AlSrLiSb2 [P3m1, #156] by r²SCAN+rVV10 -> calculated lowest direct bandgap 0.28 eV, calculated band gap in the presence of spin-orbit coupling 0.08 eV
SnZrSe2Te2 [P2/m, #10] by r²SCAN+D3(BJ) -> ΔHf -0.76 eV per atom
ordered Mg0.25Cd0.5Zn0.25O [Imma, #74] by Boltzmann equation in r²SCAN -> coherence fraction κC/(κP + κC) at 300 K from r2SCAN BTE calculations 13.46 %, κL,max/κL,min at 300 K (r2SCAN, BTE) 1.13, worst-direction phonon thermal conductivity kph at 300 K (Boltzmann transport, r2SCAN) 4.70 W/(m K), average relative linewidth ⟨Γ/ω⟩ at 300 K from the r2SCAN phonon Boltzmann equation 4.95 %, avg. lattice thermal conductivity (LTC) at 300 K with the r2SCAN meta-GGA 4.98 W/(m K)
VLaN3 [P1, #1] by hybrid DFT (HSE06) -> calculated lowest direct bandgap 2.01 eV, calculated band gap in the presence of spin-orbit coupling 1.62 eV
Al2GaTi5 [I4/mmm, #139] by DFT (r2SCAN) -> reflectance at 450 nm 53 %, reflectance at 550 nm 50 %, reflectance at 633 nm 54 %, reflectance at 650 nm 55 %
Al5Ta3 [Pmmm, #47] by hybrid DFT (HSE06) -> near-Fermi-level density of states (DOS, window half-width ≈ 0.2 eV) 0.395 states/eV per atom
Ru2BaO6 [P-31m, #162], at 600 K by DFT (r2SCAN) -> phonon thermal conductivity 3.1 W/(m K), isotopically pure lattice thermal conductivity 3.1 W/(m K), lattice thermal conductivity at a crystallite size of 100 nm 2.8 W/(m K), lattice heat diffusivity 1.2 mm²/s, isochoric heat capacity Cv 2.58 MJ/(m³ K), heat-capacity-weighted anharmonic phonon linewidth as a percentage of frequency 3.0
MoBaF6 (10-1) surface [P-1, #2], F termination above F, F and BaMo, from the bulk band edges by r²SCAN+U -> surface electron affinity χ 5.09 eV
Y3BC3 [Cmcm] by DFT (r2SCAN) -> L* 62, color coordinate a* 1, b* coordinate in CIELAB colour space 2, colour coordinate C* (CIELAB) 2
In2CuLa2 [C2/m, #12] by DFT (r2SCAN) -> volume 27.6 Å3/atom
ZnNi2Th [R-3m, #166] by DFT (r2SCAN) -> ωp 4.49 eV, root-mean-square Fermi velocity 5.27 ×10⁵ m/s, interconnect figure of merit ρλ 14.0 ×10⁻¹⁶ Ω m², ħω_p,min 3.65 eV, largest principal plasma frequency 4.86 eV, ρλ product along the best axis 12.0 ×10⁻¹⁶ Ω m²
DyAsO4 [I41/amd] by Boltzmann equation in r²SCAN -> coherence fraction κC/(κP + κC) at 300 K from r2SCAN BTE calculations 3.00 %, κL,max/κL,min at 300 K (r2SCAN, BTE) 1.28, worst-direction phonon thermal conductivity kph at 300 K (Boltzmann transport, r2SCAN) 10.14 W/(m K), average relative linewidth ⟨Γ/ω⟩ at 300 K from the r2SCAN phonon Boltzmann equation 1.30 %, avg. lattice thermal conductivity (LTC) at 300 K with the r2SCAN meta-GGA 11.08 W/(m K)
Ti4MgO8 [F-43m, #216] by PBEsol+DMFT at 600 K, paramagnetic -> m*/m_band (DMFT) 1.46, Sommerfeld coefficient γ per formula unit from DMFT 28.6 mJ/(mol K²), DMFT instantaneous local magnetic moment 1.253 Bohr magnetons, long-time local moment from DMFT 0.20 Bohr magnetons, gap in the paramagnetic DMFT spectral function 0.0 eV
CsClF6 [R-3m] by DFT (PBEsol) (remark: without LO-TO splitting) -> highest phonon wavenumber at q = 0 (without LO–TO splitting) 604 cm⁻¹
Au7P10I [P-31m], holes by r²SCAN + SOC (remark: The undoped crystal's own electrons and holes change the coefficient by 10 μV/K or more up to 10¹⁸ per cm³ at 600 K and up to 10¹⁹ at 900 K, and the second set's often at heavier doping and lower temperature too. Those values, of which some even have their sign reversed, hang on the gap, and on giving electrons and holes the same relaxation time. r2SCAN usually makes a gap too narrow. HSE06 gives these bands a gap of 0.83 eV) -> thermopower S with 1e+18 carriers/cm³ at 300 K 615 uV/K, thermopower S with 1e+19 carriers/cm³ at 300 K 417 uV/K, thermopower S with 1e+20 carriers/cm³ at 300 K 223 uV/K, thermopower S with 1e+21 carriers/cm³ at 300 K 50 uV/K
octachloronaphthalene [P21/c, #14] by r²SCAN+rVV10 -> E_hull 128 meV per atom, atomization energy per atom 4.92 eV per atom, density 2.17 g/cm³